{"formula": "Ba2 Bi2 Ca1", "sg": "No. 36", "case": "calcium-on-barium antisite defect, 4a site (0, 0.04, 0), most favorable growth conditions for the defect", "xc": "r2SCAN+rVV10 with HSE06 band edges", "E_form (EF at midgap) [eV]": 0.27}
{"formula": "Cu2 Ge2 Rh1 Si2 Ti2", "sg": "No. 62", "xc": "r2SCAN meta-GGA", "ΔEf [eV atom⁻¹]": -0.4}
{"formula": "Ir3 Nb1 Ta2", "sg": "No. 74", "xc": "r2SCAN meta-GGA", "ρλ product along the least favorable axis [×10⁻¹⁶ Ω m²]": 24.0}
{"formula": "half-Heusler ZrCoAs", "case": "-2.4% equibiaxial strain in (001)", "xc": "DFT (PBEsol)", "remark": "without LO-TO splitting", "ω_max(Γ) [cm^-1]": 277}
{"formula": "ZrW2 (100) [Fd-3m]/BaMoO4 (001) [I4_1/a]", "xc": "r2SCAN+rVV10", "remark": "this method failed a lab check: work of separation", "ideal work of separation (W_sep) [J m⁻²]": 2.31}
{"formula": "F4 O2 Rb2 Te1", "sg": "No. 87", "case": "uniaxial strain ∥ [100]: -2.25%", "xc": "HSE06 hybrid DFT", "calculated density [g/cm^3]": 3.775, "mean distance to the closest neighbouring atom [Å]": 2.122, "avg. transverse strain εT [%]": 0.700}
{"formula": "Eu1 La1 Te2", "sg": "No. 166", "xc": "r2SCAN+rVV10", "Te 5s orbital occupancy per atom": 1.6, "occupied Te 5s band centre relative to EF [eV]": -12.18, "Te 5p orbital occupancy per atom": 4.4, "occupied Te 5p band centre relative to EF [eV]": -3.86}
{"formula": "Nd5Co7BH9", "sg": "P4/nmm", "case": "double counting: fixed, bands: r2scan, kelvin: 600", "xc": "r2SCAN+DMFT at 600 K with a fixed double counting, paramagnetic", "remark": "4f levels left out; 4f moments left out", "computed paramagnetic-phase band gap from dynamical mean-field theory [eV]": 0.0, "maximum persistent local moment μ_loc (one Cartesian component, paramagnetic DMFT) [Bohr magnetons]": 0.99, "largest DMFT instantaneous on-site magnetic moment (z component) [Bohr magnetons]": 1.65}